Simulation summary

| Formula | Symmetry | System | Functional | Remark | Result |
|---|---|---|---|---|---|
| PdTa4 | I4/m | at 10 GPa | BEEF-vdW | - | electronic DOS in a window of about ±0.2 eV centered on the Fermi energy 0.892 states/eV per atom |
| hexagonal ZrO | - | +1.5% biaxial strain in the (0001) plane | MGGAC | - | electronic DOS in a window of about ±0.2 eV centered on the Fermi energy 0.033 states/eV per atom |
| TaWGe2Si2 | Cm | - | optB88-vdW | - | electronic DOS in a window of about ±0.2 eV centered on the Fermi energy 0.253 states/eV per atom |
| AlWV | P3m1 | - | HSE06 hybrid DFT | - | electronic DOS in a window of about ±0.2 eV centered on the Fermi energy 0.190 states/eV per atom; avg. Fermi velocity vF 6.674 10⁵ m/s |
| RhMo2 | Cmme | - | DFT (PBEsol) | - | electronic DOS in a window of about ±0.2 eV centered on the Fermi energy 0.795 states/eV per atom; Drude plasma energy ħω_p averaged over directions 6.207 eV; (ρλ)_avg over directions 7.703 10⁻¹⁶ Ω m² |
| CoFeV2 | P4/mmm | on the lattice of Ti2FeCo | rMS-RPBEl | - | electronic DOS in a window of about ±0.2 eV centered on the Fermi energy 1.061 states/eV per atom; avg. Fermi velocity vF 2.177 10⁵ m/s; degree of spin polarisation around EF 62.93 %; max. atomic spin moment ms 1.516 Bohr magnetons |
| AlCuHf4 | P4/mmm | - | DFT (PBEsol) | - | electronic DOS in a window of about ±0.2 eV centered on the Fermi energy 0.831 states/eV per atom |
| Mo4W5Ta(110) surface | P4/mmm | 4.5 Å film | r2SCAN meta-GGA | doubtful | electronic DOS in a window of about ±0.2 eV centered on the Fermi energy 1.030 states/eV per atom |
| PbTi3 | Cmcm | - | DFT (PBEsol) | - | electronic DOS in a window of about ±0.2 eV centered on the Fermi energy 1.051 states/eV per atom |
| WAgCoCu | F-43m | - | r2SCAN meta-GGA | doubtful | electronic DOS in a window of about ±0.2 eV centered on the Fermi energy 0.599 states/eV per atom; max. atomic spin moment ms 1.712 Bohr magnetons |
| Hf2CAs | P63/mmc | +1% biaxial strain in the (0001) plane | HISS | - | electronic DOS in a window of about ±0.2 eV centered on the Fermi energy 0.331 states/eV per atom; total energy per atom referenced to zero strain 3.057 meV/atom; mean in-plane stress σ∥ (positive = tensile) 3.234 GPa |
| Cd2PtY3 | P-3m1 | - | DFT (PBEsol) | - | electronic DOS in a window of about ±0.2 eV centered on the Fermi energy 0.626 states/eV per atom |
| Zn4LiAu2 | R-3m | - | r2SCAN meta-GGA | - | electronic DOS in a window of about ±0.2 eV centered on the Fermi energy 0.271 states/eV per atom |
| BaCa6 | R-3 | (10-10) surface, 14.2 Å film | optPBE-vdW | - | electronic DOS in a window of about ±0.2 eV centered on the Fermi energy 1.445 states/eV per atom |
| Ru7Ir | Fm-3m | on the lattice of IrNi7 | optB88-vdW | - | electronic DOS in a window of about ±0.2 eV centered on the Fermi energy 0.756 states/eV per atom |
| PdRhWV | Pmmm | - | mBEEF | - | electronic DOS in a window of about ±0.2 eV centered on the Fermi energy 0.555 states/eV per atom; avg. Fermi velocity vF 5.462 10⁵ m/s |